* Na<sub>2</sub>CrF<sub>4</sub> [P2<sub>1</sub>/c, #14]: r2SCAN+U unit cell volume 177.0 Å³, number of formula units Z 2
* Bi<sub>6</sub>Cu<sub>2</sub>ThO<sub>8</sub>I<sub>2</sub>Cl<sub>6</sub> [I4/mmm, #139]: HSE06+D3 unit cell volume (Z = 2) 930.0 Å³, volume per atom 18.60 Å³
* LaTi<sub>2</sub>PdRh [I4mm, #107]: MACE-MPA-0 (machine-learned potential) unit cell volume 207.0 Å³, number of formula units Z 2
* CdZnSn<sub>2</sub>O<sub>6</sub> [R3, #146]: r2SCAN meta-GGA unit cell volume (hexagonal axes) 364.5 Å³, number of formula units Z 3, volume per atom 12.15 Å³
* LaPd<sub>2</sub>Al [R-3m, #166]: HSE06 hybrid DFT unit cell volume (hexagonal axes, Z = 3) 250.5 Å³, volume per atom 20.87 Å³
* inverse perovskite Ti<sub>3</sub>InN: N12 unit cell volume 71.23 Å³, number of formula units Z 1
* NbMoAl<sub>6</sub> [P-6m2, #187]: MACE-MPA-0 (machine-learned potential) unit cell volume 122.2 Å³, number of formula units Z 1, volume per atom 15.27 Å³
* CdZn2S3 [Imm2]: HSE06 hybrid DFT unit cell volume (12 atoms) 259.7 Å³
* KMo<sub>3</sub>S<sub>3</sub> [P6<sub>3</sub>/m, #176]: DFT-LDA unit cell volume (14 atoms) 273.7 Å³, volume per atom 19.55 Å³
* TiVW<sub>2</sub> [F-43m, #216]: DFT-LDA unit cell volume (Z = 4) 234.0 Å³
* ScAuGaAl<sub>4</sub> [P4/mmm, #123]: OFR2 unit cell volume (Z = 1) 122.6 Å³
* WMoSSe<sub>3</sub> [P3m1, #156]: GFN1-xTB (tight binding) (remark: doubtful: it relaxed to a cell whose proportions differ from the given one's by over 8%) unit cell volume 112.4 Å³, number of formula units Z 1, volume per atom 18.73 Å³
* TiMo<sub>2</sub>AlC<sub>2</sub> [P6<sub>3</sub>/mmc, #194]: r2SCAN meta-GGA unit cell volume (Z = 2) 144.8 Å³
* LiCa<sub>2</sub>LaTi<sub>4</sub>O<sub>12</sub> [I4/mmm, #139]: SevenNet-l3i5 (machine-learned potential) unit cell volume 471.5 Å³, number of atoms in the cell 40
* CaCu<sub>2</sub>AlS<sub>4</sub> [I-42m, #121]: DFT (PBEsol) unit cell volume 290.0 Å³, number of formula units Z 2
* wurtzite zinc(II) selenide [P6<sub>3</sub>mc, #186]: DFT (PBE) unit cell volume (Z = 2) 97.08 Å³
* In<sub>2</sub>Al<sub>2</sub>SbAs<sub>3</sub> [P3m1, #156]: GAM unit cell volume 233.1 Å³, number of atoms in the cell 8
* CuAlTeSe [Cc, #9]: r2SCAN meta-GGA unit cell volume (Z = 4) 390.1 Å³
* HfZrS4 [Cm]: PET-OMAD-S+D3(BJ) (machine-learned potential) unit cell volume 495.8 Å³, number of atoms in the cell 24, volume per atom 20.66 Å³
* SnGeS<sub>2</sub>Se<sub>2</sub> [Cm, #8]: revPBE+D3(BJ) unit cell volume 517.4 Å³, number of formula units Z 4, volume per atom 21.56 Å³
* ScGe [P21/m]: r2SCAN+SOC unit cell volume (Z = 2) 76.21 Å³
* Ba<sub>2</sub>PtSe [P6<sub>3</sub>/mmc, #194]: r2SCAN+rVV10 unit cell volume 544.0 Å³, number of formula units Z 4
* In4Te3S [Cmmm]: DFT (PBE) unit cell volume 1029 Å³, number of atoms in the cell 32
* CdBiO3 [R3]: DFT (PBEsol) unit cell volume (hexagonal axes) 430.4 Å³, number of atoms in the cell 30, volume per atom 14.35 Å³
* PdAg<sub>2</sub>Sn<sub>4</sub> [R-3m, #166]: DFT-LDA unit cell volume (hexagonal axes, 21 atoms) 467.0 Å³
* BaAlCuAs<sub>2</sub> [I-4m2, #119]: r2SCAN+SOC unit cell volume 221.2 Å³, number of formula units Z 2
* Y<sub>2</sub>NiSiS<sub>6</sub> [P4/mmm, #123]: MACE-MPA-0 (machine-learned potential) unit cell volume (Z = 1) 189.8 Å³, volume per atom 18.98 Å³
* LaYGeI2 [R3m]: SevenNet-0+D3(BJ) (machine-learned potential) unit cell volume (hexagonal axes) 526.0 Å³, number of atoms in the cell 15
* SrRu2Ge2 [I4/mmm]: HSE06 hybrid DFT unit cell volume 192.1 Å³, number of atoms in the cell 10
* GeSiO<sub>4</sub> [C2, #5]: DFT (PBE) unit cell volume 411.5 Å³, number of atoms in the cell 24
* LuLi3Ag2 [C2/m]: DFT (PBEsol) unit cell volume 222.4 Å³, number of atoms in the cell 12, volume per atom 18.53 Å³
* RuAgBi<sub>2</sub>O<sub>6</sub> [R3, #146]: SevenNet-l3i5 (machine-learned potential) unit cell volume (hexagonal axes, 30 atoms) 443.1 Å³